Simulation summary

Task: estimate the r2SCAN+rVV10 result for Sb2As2Te3 (space group No. 166).
Answer: net spin moment 0.00 μB/atom

Q: What does the Bethe-Salpeter equation (on r2SCAN's bands) give for CsLuMgS3 (space group No. 63)?
A: The S_1 exciton binding energy (BSE) is 0.516 eV, the energy of the first bright exciton relative to the lowest singlet exciton is 0.000 meV, the energy spacing from the lowest singlet exciton (S_1) to the first nondark one is 0.000 meV, the total oscillator strength per unit volume of the lowest-energy bright exciton is 1.21 per nm³, the oscillator strength of the first bright exciton along its strongest polarization direction is 3.6 per nm³ and the singlet–triplet energy gap ΔE_ST is 113.1 meV.